Calculated properties

Q: What does r2SCAN with spin–orbit coupling give for holes in ZnAlON (space group Pmc21)?
A: The Seebeck coefficient at 600 K (doping 1e+18 per cm³) is 700 μV/K, the Seebeck coefficient at 600 K (doping 1e+19 per cm³) is 502 μV/K, the Seebeck coefficient at 600 K (doping 1e+20 per cm³) is 305 μV/K and the Seebeck coefficient at 600 K (doping 1e+21 per cm³) is 123 μV/K.

Q: What does DFT-r2SCAN give for MoCr2B4 (space group Immm)?
A: The formation energy is -0.41 eV/atom.

Task: estimate the DFT-r2SCAN result for Sr9Cu2Zn4O14(20-1) (space group C2/m) (O termination above O and Sr, from the bulk band edges).
Answer: surface electron affinity 2.31 eV

Q: What does PBEsol with spin–orbit coupling give for Ca2IrAl3 (space group P63/mmc)?
A: The plasma energy is 3.0 eV, the root mean square Fermi speed is 0.36 ×10⁶ m/s, the states of both spins at Fermi level is 0.50 per eV per atom, the electron phonon coupling lambda is 0.37, the transport electron phonon coupling is 0.36 and the phonon energy below which half of the transport coupling lies is 22 meV.

Q: What does r2SCAN+rVV10 give for SnTe(100) covered by Ti3Al(10-10)?
A: The shortest distance across is 2.66 Å and the interface dipole is -0.47 eV.

Task: estimate the r2SCAN+rVV10 result for rhombohedral antimony triiodide.
Answer: hole mass (in the ab plane) 2.0 m_e and hole mass (along c) 2.7 m_e

Q: What does r2SCAN with HSE06 band edges give for a Ge atom occupying a B lattice site in tin tetraborate (space group Pmn21) (on the 4b lattice site at 0.12, 0.67, 0.45) (remark: further charges may be stable)?
A: The emission width at 300 K (hole capture at charge -1) is 0.70 eV.

Task: estimate the r2SCAN and HSE06 result for potassium hexafluoroosmate(V) (space group R-3).
Answer: highest polar longitudinal frequency 681 cm-1